Calculated properties

## Sc2Mg5Zr [I4/mmm]
DFT (r2SCAN) results
magnetization: 0.064 T
spin polarisation P(E_F): 22 %

## NaYb(BH4)4 [C2/c]
DFT (r2SCAN) results
magnetization: 0.052 T

## LaYScMg [F-43m]
DFT (r2SCAN) results
magnetization: 0.026 T
spin polarisation P(E_F): 34 %

## Li₂Ac₃Tl₄ [C2/m]
DFT (r2SCAN) results
magnetization: 0.031 T
spin polarisation P(E_F): 38 %

## CrPd₅Au₂ [I4/mmm]
DFT (r2SCAN) results
magnetization: 0.38 T
spin polarisation P(E_F): 39 %

## NaCa3Mg3FeSi8O24 [P2]
r²SCAN+U results
magnetization: 0.13 T

## Fe₁₉Ge₁₂ [C2]
DFT (r2SCAN) results
magnetization: 1.30 T
spin polarisation P(E_F): -35 %

## HfMn₄Al₈ [I4/mmm]
DFT (r2SCAN) results
magnetization: 0.58 T
spin polarisation P(E_F): -43 %